Calculated properties

r²SCAN+U gives monoclinic Na3LiCrSbO6 (C2) an energy separation to the next valence band of the same spin of 0.03 eV. r²SCAN+U predicts that orthorhombic Sr2YCu2NiO7 (Ima2) has an energy separation to the next valence band of the same spin of 0.00 eV.